Q: What does PBEsol+DMFT give for tetragonal Ni3Au4 (I4/mmm) (-1.2% [100] uniaxial strain)?
A: The electronic heat capacity coefficient γ is 35.721 mJ/(mol K²).

Task: estimate the r²SCAN result for orthorhombic BaMgPd (Pnma).
Answer: energy above hull 15 meV/atom, cohesive energy 3.10 eV/atom, states at Fermi level 0.42 per eV per atom, unenhanced Sommerfeld coefficient 2.97 mJ/(mol K²) and density 5.35 g/cm³

Task: estimate the PBEsol+DMFT result for rhombohedral Zr2OsCo (R-3m) (remark: not the ground state).
Answer: electronic heat capacity coefficient γ 19.164 mJ/(mol K²)

Q: What does r²SCAN give for tetragonal Zr2Fe (I4/mcm)?
A: The isochoric heat capacity (50 K) is 26.1 J/(mol K), the isochoric heat capacity (100 K) is 54.0 J/(mol K), the isochoric heat capacity (200 K) is 68.7 J/(mol K), the isochoric heat capacity (298 K) is 72.0 J/(mol K), the isochoric heat capacity (600 K) is 74.1 J/(mol K) and the isochoric heat capacity (1000 K) is 74.7 J/(mol K).